DFT results

crystal & space group & functional & result \\
\hline
SrO (100)/Ge (100) junction & - & r2SCAN+rVV10 & W_sep 0.673 J/m²; shortest nearest-neighbor distance across the interface 1.85 angstrom; interface dipole -2.35 eV \\
Ge2SeS & Pmc21 & r2SCAN+rVV10 & modulus of rigidity 22 GPa; Young's modulus (Y) 53 GPa \\
Ag4ZrS4 & I-42m & DFT-r2SCAN & Vzz(Zr) 2.21 ×10²¹ V/m²; zirconium electric field gradient (EFG) asymmetry parameter 0.00; abs(CQ) for Zr 9.39 MHz; highest nuclear quadrupole resonance frequency of zirconium 2.82 MHz; Vzz(S) -2.04 ×10²¹ V/m²; sulfur electric field gradient (EFG) asymmetry parameter 0.11 \\
ZrTiPd2Cu2In2 & P-4m2 & DFT-r2SCAN & incompressibility 143 GPa \\